DFT results

cubic double perovskite WMgBa$_2$O$_6$ was studied in PBEsol, where its volume of the unit cell equals 525.9 Å³ and its number of formula units Z equals 4.
TaWRh4Ni2 (C2) was studied in PET-OMat-S (machine-learned potential), where its conventional cell volume (48 atoms) equals 663.6 Å³ and its volume per atom equals 13.83 Å³.
Cu$_3$Ni$_2$Mg (P6/mmm) was studied in PBEsol, where its unit cell volume (Z = 1) equals 77.37 Å³ and its volume per atom equals 12.89 Å³.
Within r2SCAN, Mo$_2$InRbO$_8$ (P-3m1) is found to have a unit cell volume (12 atoms) of 225.5 Å³.